With r²SCAN, we obtain for cubic VFeSb an energy above hull of 66 meV/atom, a cohesive energy of 4.09 eV/atom, a states at Fermi level of 0.22 per eV per atom, an unenhanced Sommerfeld coefficient of 1.53 mJ/(mol K²), a density of 7.56 g/cm³ and a formation energy with spin-orbit coupling of -0.123 eV/atom.

With PBEsol+DMFT, we obtain for PbCuO2 in No. 65 (lattice fixed to that of CaCuO2) an electronic heat capacity coefficient γ of 4.104 mJ/(mol K²).

Calculations on AgAu2 in No. 62 with r²SCAN yield an energy above hull of 1 meV/atom, a cohesive energy of 3.30 eV/atom, a states at Fermi level of 0.25 per eV per atom, an unenhanced Sommerfeld coefficient of 1.80 mJ/(mol K²), a density of 15.93 g/cm³ and a formation energy with spin-orbit coupling of -0.062 eV/atom.

With r²SCAN, we obtain for TaNiRuZn in F-43m an energy above hull of 83 meV/atom, a cohesive energy of 5.38 eV/atom, a states at Fermi level of 0.67 per eV per atom, an unenhanced Sommerfeld coefficient of 6.28 mJ/(mol K²), a density of 12.19 g/cm³ and a formation energy with spin-orbit coupling of -0.290 eV/atom.

Calculations on Ta3TiMn8W4 in Pm-3m with PBEsol+DMFT yield an electronic heat capacity coefficient γ of 28.30 mJ/(mol K²).

Calculations on Ta3Cr8Ga in No. 156 with r²SCAN yield an energy above hull of 193 meV/atom, a cohesive energy of 4.44 eV/atom, a states at Fermi level of 0.51 per eV per atom, an unenhanced Sommerfeld coefficient of 14.4 mJ/(mol K²), a density of 10.64 g/cm³ and a formation energy with spin-orbit coupling of 0.112 eV/atom.

Calculations on Nb10FeCo in No. 139 with PBEsol+DMFT yield an electronic heat capacity coefficient γ of 35.86 mJ/(mol K²).

Calculations on Sr2CaZn2 in P4/mbm with r²SCAN yield an energy above hull of 44 meV/atom, a cohesive energy of 1.87 eV/atom, a states at Fermi level of 0.99 per eV per atom, an unenhanced Sommerfeld coefficient of 11.70 mJ/(mol K²) and a density of 3.45 g/cm³.

Calculations on PtNi5 in No. 65 with PBEsol+DMFT yield an electronic heat capacity coefficient γ of 87.30 mJ/(mol K²).

With r²SCAN, we obtain for Cs2CuU3O12 in No. 166 an energy above hull of 77 meV/atom, a cohesive energy of 5.69 eV/atom, a states at Fermi level of 0.39 per eV per atom, an unenhanced Sommerfeld coefficient of 16.7 mJ/(mol K²), a density of 6.53 g/cm³ and a formation energy with spin-orbit coupling of -2.657 eV/atom.

With PBEsol+DMFT, we obtain for Sc3Hf2ZrRu6 in No. 71 an electronic heat capacity coefficient γ of 12.54 mJ/(mol K²).

With r²SCAN, we obtain for La8CoZn2 in No. 12 an energy above hull of 45 meV/atom, a cohesive energy of 3.67 eV/atom, a states at Fermi level of 0.90 per eV per atom, an unenhanced Sommerfeld coefficient of 23.2 mJ/(mol K²) and a density of 6.50 g/cm³.